DFT results

- orthorhombic Br4KTl (P2_12_12_1, orthorhombic): r2SCAN+rVV10 cell volume V 792.2 Å³, number of formula units Z 4
- rhombohedral Cd2SSe (R3m, rhombohedral): Stillinger-Weber (force field) cell volume V (hexagonal axes) 314.8 Å³, number of formula units Z 3, volume per atom 26.23 Å³
- monoclinic AgIMnTe (Cc, monoclinic): DFT-r2SCAN cell volume V 538.2 Å³, number of atoms in the cell 16
- Y2Pt4AuSi3 (P-4m2): DFT-r2SCAN cell volume V 178.7 Å³, number of atoms in the cell 10